Simulation summary

We ran r2SCAN on Sr2Pt4AuAs3 (space group P-4m2, #115) and found that its DOS at the Fermi level (SOC included) is 0.41 per eV per atom. When HfZrAu2 (space group P4mm) is calculated with r2SCAN, the DOS at the Fermi level (SOC included) is 0.52 per eV per atom.